According to r²SCAN, RbHSO4 [P21/c] has a cell volume of 836.6 Å³ and a number of formula units Z of 8.

At the SevenNet-l3i5 (machine-learned potential) level, Na2PbF2I4 [I4/mmm] shows a volume of the unit cell (Z = 2) of 575.8 Å³.

According to r²SCAN, YLu2Ag3 [P4/mmm] has a unit cell volume (6 atoms) of 136.5 Å³.

According to r²SCAN+D3(BJ), monoclinic HgZn2CdSeTe3 [Cm] has a volume of the unit cell of 475.4 Å³ and a number of formula units Z of 2.

At the HSE level, tetragonal beryllium cadmium selenide BeCdSe2 [I-42d] shows a unit cell volume of 353.7 Å³ and a number of atoms in the cell of 16.

According to PET-OMat-S (machine-learned potential), hexagonal NaIO3 (sodium iodate) [P63] has a unit-cell volume of 177.0 Å³ and a number of atoms in the cell of 10.

At the GGA-PBEsol level, Mg5Y [P4/mmm] shows a cell volume (6 atoms) of 142.3 Å³.

At the r²SCAN level, orthorhombic RbK3O5N2 [Immm] shows a unit cell volume (Z = 2) of 440.9 Å³ and a volume per atom of 20.04 Å³.

According to MACE-MPA-0 (machine-learned potential), orthorhombic Ta2GeSi3 [Amm2] has a conventional cell volume of 180.4 Å³, a number of formula units Z of 2 and a volume per atom of 15.03 Å³.

At the r²SCAN level, orthorhombic Nb-Rh compound NbRh [Pmma] shows a conventional cell volume of 62.91 Å³ and a number of formula units Z of 2.

According to HSE, rhombohedral magnesium lanthanum iron oxide MgLa2FeO6 [R-3] has a volume of the conventional unit cell (hexagonal axes, Z = 3) of 342.8 Å³ and a volume per atom of 11.43 Å³.

According to MACE-MPA-0 (machine-learned potential), tetragonal tantalum niobium nitride TaNbN2 [I41/amd] has a cell volume V of 177.0 Å³ and a number of formula units Z of 4.

At the GGA-PBEsol level, Cr7Ge [Pm-3] shows a volume of the conventional unit cell (Z = 1) of 91.97 Å³.

At the r²SCAN level, monoclinic Sr-Ni-In compound Sr6NiIn2 [P21/c] shows a conventional cell volume of 702.9 Å³ and a number of formula units Z of 2.

At the r²SCAN level, orthorhombic zirconium titanium nitride ZrTi2N3 [Immm] shows a unit cell volume of 125.0 Å³ and a number of formula units Z of 2.

At the rVV10 level, orthorhombic Ag2TeO3 (silver(I) tellurite) [Pma2] shows a unit cell volume of 193.8 Å³ and a number of formula units Z of 2.

At the r²SCAN+rVV10 level, trigonal BaSi2 [P-3m1] shows a volume of the unit cell of 75.66 Å³ and a number of formula units Z of 1.

According to r²SCAN+rVV10, CsAu5Te3 [P21/m] has a conventional cell volume (18 atoms) of 560.5 Å³ and a volume per atom of 31.14 Å³.

According to r²SCAN, orthorhombic scandium bismuth antimonide Sc3BiSb2 [Cmcm] has a unit-cell volume of 636.5 Å³, a number of atoms in the cell of 24 and a volume per atom of 26.52 Å³.

At the r²SCAN level, tetragonal MnTh2As2O2 [P-4m2] shows a unit cell volume (Z = 1) of 137.6 Å³.

According to HSEsol, Ca2N [R-3m] has a conventional cell volume (hexagonal axes) of 211.2 Å³ and a number of atoms in the cell of 9.

At the GGA-PBE level, 4H-carborundum [P63mc] shows a unit cell volume of 83.79 Å³, a number of atoms in the cell of 8 and a volume per atom of 10.47 Å³.

According to TM, scheelite-type yttrium vanadate [I41/a] has a cell volume of 283.9 Å³, a number of atoms in the cell of 24 and a volume per atom of 11.83 Å³.

At the r²SCAN level, monoclinic Cs-K-Ag compound Cs2KAg [P21/m] shows a volume of the unit cell of 550.7 Å³ and a number of formula units Z of 2.